DFT results

## a-Dy0.7Hf0.3O1.65/monolayer MoS2 interface
dielectric-dependent PBE0 results
remark: a learned potential made the glass; this method failed its lab check; 4f levels left out
theoretical energy gap of the insulator: 5.870 eV

## Bi5CsFe6O17 (C2)
r2SCAN+rVV10 results
magnetisation with non-collinear order allowed: 0.00 T
energy gain of the most stable spin configuration, collinear or otherwise, over ferromagnetic alignment: 329 meV per magnetic atom

## CuIrMg2O6 (P2_1/c)
r2SCAN meta-GGA results
Néel transition temperature: 211 K
magnetic ordering temperature in the mean-field approximation: 304 K
Weiss temperature θ_W: -132 K
magnon bandwidth: 274 meV
maximum magnon velocity: 25 km/s
lowest magnon propagation speed: 16 km/s

## ordered Mg0.2Hg0.8Se0.2Te0.8 (Imm2), neutral vacancy on the tellurium sublattice (VTe) (site 3 of 4), relative to the pure elements, supercell of 30 atoms
DFT-LDA results
remark: doubtful: it includes the strain energy of another functional's geometry
energy of formation: 3.2 eV

## SiVZr (I4/mmm)
r2SCAN meta-GGA results
ε_2^inter(3 eV): 13
ε_2^inter(5 eV): 9.0

## Al3BiPd12 (P4/mmm)
r2SCAN meta-GGA results
C_abs/V of a small sphere in water (400–700 nm): 12 μm²/μm³
C_abs/V of a small sphere in water (700–1350 nm): 3.5 μm²/μm³

## Ir2MgMo (P4/mmm)
PET-OMAD-S (machine-learned potential) results
single-crystal elastic constant C44: 142.7 GPa
Poisson's ratio (Voigt–Reuss–Hill average): 0.244
longitudinal sound velocity v_l (polycrystalline): 5.114 km/s
aggregate shear-wave velocity V_S: 2.974 km/s
θ_D from the mean sound velocity: 401.1 K

## Ba2CmTiO6 (Fm-3m)
HSE06 hybrid DFT results
theoretical min. direct gap: 1.36 eV